r²SCAN gives KMoSbO₅ (P2₁/c) an effective mass of electrons of 4.20 mₑ.

WC predicts that B2SbAs (Cm) has an effective mass of electrons of 0.29 mₑ.

r2SCAN+rVV10 predicts that SnClF₃ (R-3) has an effective mass of electrons of 0.76 mₑ.

r2SCAN+rVV10 gives C₂HAgN₄O₂ (P2₁/c) an effective mass of electrons of 7.30 mₑ.

LDA predicts that CsAlTe2 (C2/c) has an effective mass of electrons of 0.69 mₑ.

LDA (VWN) gives RbLi₂OCl (P4/mmm) an effective mass of electrons of 0.47 mₑ.